DFT results

r2SCAN meta-GGA gives Y₂SiSe in #141 a volume of the unit cell (16 atoms) of 395.3 Å³. r2SCAN meta-GGA predicts that Re₂Hf₃Li in #129 has a volume of the unit cell of 209.6 Å³ and a number of atoms in the cell of 12. r2SCAN+rVV10 gives CsCaP3O9 in Pnma a volume of the unit cell (56 atoms) of 940.2 Å³. DFT (PBEsol) gives PbSn₃Mo₁₂ in #202 a volume of the unit cell (Z = 4) of 1046 Å³ and a volume per atom of 16.34 Å³.